{"compound": "tetragonal HgCd2", "space_group": "I4/mmm", "method": "DFT (r2SCAN)", "net magnetic moment [μB/formula unit]": 0.00}
{"compound": "orthorhombic BaNiF4", "space_group": "Cmc2_1", "method": "DFT (PBE)", "remark": "other calculations of this phase find no net moment", "net magnetic moment [μB/formula unit]": 2.00}
{"compound": "hexagonal CaMg6Pr", "space_group": "P-6m2", "method": "PBEsol+SOC", "remark": "another spin order may be lower", "net magnetic moment [μB/formula unit]": 2.71}
{"compound": "orthorhombic MnCoNi6", "space_group": "Pmm2", "method": "DFT (LDA)", "remark": "another spin order may be lower", "net magnetic moment [μB/formula unit]": 8.14}
{"compound": "hexagonal Hf3Co2PdSn3", "space_group": "P-62m", "method": "DFT (r2SCAN)", "net magnetic moment [μB/formula unit]": 0.00}
{"compound": "tetragonal Ba4MnFeHfTaO11F", "space_group": "P4_2/mmc", "method": "DFT (r2SCAN)", "net magnetic moment [μB/formula unit]": 0.00}
{"compound": "orthorhombic TlMn3AuTe4", "space_group": "Ima2", "method": "r2SCAN+rVV10", "net magnetic moment [μB/formula unit]": 0.00}
{"compound": "BaMgZnP2", "space_group": "P3m1", "method": "hybrid DFT (HSE06)", "net magnetic moment [μB/formula unit]": 0.00}